DFT results

[r2SCAN+rVV10] hexagonal AuSn(101̄0) on top of tetragonal AgAlSe₂(110): shortest distance across the interface = 2.46 Å, interface dipole = -0.583 eV
[r2SCAN+rVV10] monoclinic Rb₂CuI₃ in C2/c, no. 15: formation energy relative to the convex hull = 24 meV per atom, cohesive energy = 2.87 eV atom⁻¹, crystal density = 4.33 g/cm³, spin-orbit-corrected formation energy per atom = -1.167 eV atom⁻¹
[r2SCAN meta-GGA] (010)-oriented monoclinic YCoSi₂ surface in P2₁/m, no. 11: surface energy σ = 1.54 J/m²
[HSE06 hybrid DFT] orthorhombic Li₂CuSb in Cmcm, no. 63: phonon MFP at 50% of cumulative κ_L at 300 K from the HSE06 Boltzmann transport equation = 22.2 nm, HSE06 four-phonon scattering fraction for heat-carrying modes at 300 K = 11 %
[r2SCAN+U] orthorhombic Cs₂MnV₂O₆Cl₂ in Cmm2, no. 35: average QTAIM charge of Cs = 0.90 e, average QTAIM charge of Mn = 1.53 e, average QTAIM charge of V = 2.27 e, average QTAIM charge of O = -1.04 e, average QTAIM charge of Cl = -0.80 e
[learned potential, on a structure that it relaxed and DFT didn't] (111)-oriented cubic WMn₃Ni₁₂ surface in Im3̄m, no. 229, slab: large: MLIP adsorption energy of Cl (MLIP-relaxed structure, no DFT relaxation) = -1.77 eV
[r2SCAN+rVV10] WC-type MoP(101̄1) on top of monoclinic Ga₂O₃(100): shortest distance across the interface = 2.30 Å, interface dipole = 0.0823 eV
[r2SCAN meta-GGA] orthorhombic Y₂CoRhAl in Imm2, no. 44: second-order elastic constant C44 = 14.0 GPa, second-order elastic constant C55 = 49.4 GPa, second-order elastic constant C66 = 30.5 GPa
[r2SCAN meta-GGA] tetragonal titanium digermanide in I4/mmm, no. 139: density of electronic states g(E) within roughly 0.2 eV on either side of the Fermi level = 0.860 states/eV per atom, average Fermi velocity = 4.626 10⁵ m/s
[r2SCAN meta-GGA] double perovskite Ca₂LaRuO₆: ΔE to next VB (same spin) = 0.00 eV
[r2SCAN+U] orthorhombic lithium tetrafluoronickelate(II) in Imma, no. 74: formation energy relative to the convex hull = 6 meV per atom, crystal density = 3.49 g/cm³; vs experimental value: Li2NiF4 (inverse spinel, Fd-3m): density 3.44 g/cm³
[r2SCAN meta-GGA] TiₓTa₁₋ₓC (x = 0.5) in Fm3̄m, no. 225, disordered solid solution: mixing energy per atom (ΔE_mix) = -60.9 meV per atom, alloy interaction parameter = -0.487 eV per shared site, crystal density = 9.85 g/cm³, volume expansion relative to Vegard's rule = 0.4 %
[r2SCAN meta-GGA] orthorhombic Y₂ZrS₅ in Pnma, no. 62, 600 K: median mean free path (MFP) of heat-conducting phonons = 15 nm, median v_g (heat carriers) = 3.0 km s⁻¹, median relaxation time of heat-carrying phonons = 4.8 ps
[r2SCAN+U] V6O13 in Cm: vanadium 3d density of states at the Fermi energy per eV per vanadium atom = 0.14, oxygen 2p density of states at the Fermi energy per eV per oxygen atom = 0.024
[r2SCAN meta-GGA] orthorhombic ordered Ge₁.₅Sn₁.₅C in Pmm2, no. 25: density of electronic states g(E) within roughly 0.2 eV on either side of the Fermi level = 0.218 states/eV per atom
[HSE06 hybrid DFT] PbMnCl6 in R-3m: calculated lowest direct bandgap = 1.97 eV, calculated band gap including spin-orbit coupling = 1.95 eV
[rVV10] rhombohedral In₃Te₄ in R3̄m, no. 166, (0001) plane strained biaxially by +1%: ε_zz (z normal to the (0001) plane) = -1.315 %
[r2SCAN meta-GGA] trigonal Ti₆O in P3̄1m, no. 162, under uniaxial strain of +3.6% in the [0001] direction, other dimensions fixed: density of electronic states g(E) within roughly 0.2 eV on either side of the Fermi level = 0.777 states/eV per atom, elastic strain energy = 16.77 meV per atom, stress along the uniaxial loading direction (positive for tension) = 9.264 GPa
[r2SCAN meta-GGA] Ba3Si2B6O16 in P-1: bulk modulus B = 84.5 GPa
[HSE06 hybrid DFT] tetragonal Na₂BaSnTe₄ in I4̄2m, no. 121: calculated lowest direct bandgap = 1.13 eV, calculated band gap including spin-orbit coupling = 1.13 eV, calculated SOC-corrected minimum direct gap = 1.13 eV
[r2SCAN+rVV10] Cs2Ba3Cu2Sb2S10 in C2/m: volume per atom = 26.3 Å³ per atom
[r2SCAN+rVV10] Sn2NbTe6 in P1: magnetic moment = 0.00 Bohr magnetons per atom
[r2SCAN+rVV10] Fm-3m Ba2MgWO6(110) on F-43m InP(110): work of separation = 0.696 J/m², shortest distance across the interface = 2.16 Å, interface dipole = -0.980 eV
[r2SCAN meta-GGA] orthorhombic EuZnGeS₄ in Fddd, no. 70: electronic density of states at the Fermi level N(E_F) = 0.43 per eV per atom
[r2SCAN meta-GGA] orthorhombic CrZn₅ in Cmmm, no. 65: second-order elastic constant C44 = 50.6 GPa, second-order elastic constant C55 = 53.8 GPa, second-order elastic constant C66 = 57.9 GPa
[r2SCAN+rVV10] trigonal Cs₃Mg₂PuBr₉ in P3̄m1, no. 164: volume per atom = 33.5 Å³ per atom
[r2SCAN meta-GGA] orthorhombic ZrPt₂Zn in Pmmn, no. 59: size of the Zn NMR quadrupolar coupling C_Q = 5.04 MHz, position of the highest-frequency peak in the zinc NQR spectrum = 1.38 MHz
[r2SCAN+rVV10] tetragonal ordered Hg₀.₇₅Zn₀.₂₅Se in I4̄2m, no. 121, argon interstitial (Arᵢ) (remark: with the framework broken): binding energy E_b of one inserted Ar atom = -2.03 eV
[r2SCAN meta-GGA] tetragonal Zr₅Ga₂Ge in I4/mcm, no. 140: main component V_zz of the EFG tensor at Ga = -4.52 ×10²¹ V/m², Ga quadrupolar asymmetry parameter η_Q = 0.79, size of the Ga NMR quadrupolar coupling C_Q = 18.7 MHz, position of the highest-frequency peak in the gallium NQR spectrum = 10.3 MHz, main component V_zz of the EFG tensor at Ge = 2.08 ×10²¹ V/m², Ge quadrupolar asymmetry parameter η_Q = 0.00
[TASK] orthorhombic CdZn₄Si₂O₈(O₂) in C222₁, no. 20: calculated difference between the minimum direct gap and the fundamental gap with the TASK functional = 0.03 eV
[r2SCAN+rVV10] Na2Pb3Te4 in C2/m: energy separation between the two highest valence bands = 0.02 eV
[r2SCAN+rVV10 with HSE06 band edges] MgCd4Te5 in I-4m2, Cd vacancy, site 4e at 0 0 0.2, in the growth that favours it most (remark: further charges may be stable): defect formation enthalpy with the Fermi energy at midgap = 1.20 eV